ScTiW₂C₃ (scandium titanium tungsten carbide) (space group Cm); r2SCAN; bulk modulus 208 GPa
AgLaSSe (space group R3̄m), conduction-band electrons; r2SCAN+SOC; highest power factor over relaxation time (300 K) 3.2 ×10¹⁰ W/(m K² s); highest power factor over relaxation time (600 K) 11 ×10¹⁰ W/(m K² s); highest power factor over relaxation time (900 K) 23 ×10¹⁰ W/(m K² s)
Cr₂N (chromium nitride) (space group P2/c); r2SCAN; resistivity times mean free path along worst axis 257 ×10⁻¹⁶ Ω m²
NbRhGe (niobium rhodium germanide) (space group F4̄3m); r2SCAN; lowest optical phonon at the zone centre (negative if imaginary) 201.7 cm⁻¹; mean lattice thermal conductivity at 300 K 34.80 W/(m K); mean lattice thermal conductivity at 300 K with a single isotope of each element 37.81 W/(m K)